When Cu4SnGeS6 (space group Cm) is calculated with PET-OMAD-S (machine-learned potential), the volume per atom is 18.7 Å3/atom.
When MnO3Sr2 (space group Immm) (under uniaxial strain of +0.5% in the [010] direction) is calculated with DFT (PBEsol), the volume per atom is 14.3 Å3/atom.
We ran r2SCAN+U on SrCu3Rh4O12 (space group Im-3) and found that its volume per atom is 10.4 Å3/atom.
We ran DFT (r2SCAN) on LiO5PaTi (space group C2/c) and found that its volume per atom is 14.5 Å3/atom.